According to r²SCAN with HSE06 band edges, Sc substituting for Mg in Al14Mg3O24 (Cm, #8) (under growth conditions most conducive to the defect, on the 2a site at (0.17, 0, 0.42)) (remark: further charges may be stable) has a defect formation energy E^f for a mid-gap Fermi level of -0.32 eV.

According to r²SCAN with HSE06 band edges, a vacant F site in lithium hexafluoroantimonate (R-3, #148) has a (0/+) defect level above the top of the valence band of 4.54 eV, a donor ionization energy (0/+) of 3.22 eV, an acceptor ionization energy (-/0) of 5.79 eV and a (-/0) defect level below the bottom of the conduction band of 1.97 eV.

At the r2SCAN level, In2Pt2RhY3Ge (Amm2, #38) shows a d_NN(Rh–Ge) of 2.50 Å, a d_NN(Rh–In) of 2.80 Å, a d_NN(Pt–Ge) of 2.84 Å, a d_NN(Y–Rh) of 2.90 Å and a d_NN(Y–Pt) of 2.94 Å.

At the r2SCAN level, amorphous 29.9Nb2O5-50.7TiO2-19.4La2O3 (mol%) (remark: a learned potential made the glass) shows a static relative permittivity ε_r of 23.820.

According to r²SCAN+rVV10, C12H15Br3 (P-1, #2) has a distance to the convex hull of 81 meV/atom, a cohesive energy (E_coh) of 4.50 eV atom⁻¹ and a theoretical density of 2.13 g/cm3.

At the HSE06 level, CuAlCr4Se8 (F-43m) shows a calculated smallest valence-to-conduction band separation at the same k-point of 1.23 eV.

At the r2SCAN level, Y3O3S (R-3, #148) shows an elastic constant C11 of 201 GPa, an elastic constant C12 of 91.8 GPa, an elastic constant C13 of 65.8 GPa, an elastic constant C33 of 175 GPa, an elastic constant C44 of 68.1 GPa and an elastic constant C14 of 0.2 GPa.

According to r²SCAN+rVV10, α-Ta(100)/cubic strontium telluride (100) (remark: this method failed a lab check: work of separation) has an ideal work of separation of 1.19 J/m^2.

According to rev-vdW-DF2, SnCaI4 (C2/m, #12) has a theoretical density of 4.551 g/cm3, a mean NN distance of 3.145 Å, a lattice constant a of 15.89 Å, a lattice parameter b of 4.475 Å, a c of 7.832 Å and a β (conventional cell) of 119.2 °.

According to r2SCAN, Ru6NiV5 (Immm, #71) has a local magnetic moment on Ni of -0.61 μ_B.

According to r²SCAN+rVV10, MnSn2Te3 (Pnma) has a b-axis hole effective mass of 0.23 mₑ, a m_h* along a of 0.25 mₑ and a hole effective mass along the c axis of 2.8 mₑ.

At the PBEsol level, a neutral vacant Al site in AlZn3Y4 (Pmmm, #47) (32-atom supercell, referenced to the pure elements) shows a ΔE_f of 1.54 eV.

At the r2SCAN level, KPN2 (I-42d, #122) shows a conduction-band effective mass of 1.30 mₑ.

At the r2SCAN level, MnPd2Au9 (P4/mmm) shows a bulk resistivity times mean free path along the axis where the product is largest of 14.7 ×10⁻¹⁶ Ω m² and a current spin polarization of 20 %.

According to r²SCAN+rVV10, Bi2Ba3Na3As (P-62m, #189) has a valence-band hole effective mass within the ab plane of 0.98 mₑ and a hole effective mass along the c axis of 0.13 mₑ.

At the r2SCAN level, VMo2O6 (P42/mnm) shows a formation energy from the elements of -2.28 eV atom⁻¹.